First-principles data

With DFT (r2SCAN), we obtain for AlB4W2 [Immm, no. 71] (rich: B) a surface energy of the most stable facet and termination in the B-rich limit of 1.75 J/m² and a work function of the most stable termination of the lowest-energy surface in the B-rich limit of 4.47 eV.